DFT results

According to PBE+D3(BJ), ZrS2 in P-3m1 has a unit cell volume (3 atoms) of 65.36 Å³.
At the r2SCAN level, ThCu3 in Cmcm shows a unit cell volume of 271.2 Å³ and a number of formula units Z of 4.
According to r2SCAN, VNb2TaC4 in Pmm2 has a unit cell volume of 85.72 Å³ and a number of formula units Z of 1.
According to HSE06, GeSi4C in Imm2 has a unit cell volume (12 atoms) of 203.6 Å³ and a volume per atom of 16.97 Å³.